{"formula": "C6H10Cl2Cu2N2O2", "sg": "C2/c", "xc": "r2SCAN+rVV10", "electron effective mass m_e* along the b direction [m₀]": 2.0, "electron effective mass at 15° from [101] [m₀]": 6.4, "electron effective mass at 26° from [10−1] [m₀]": 22}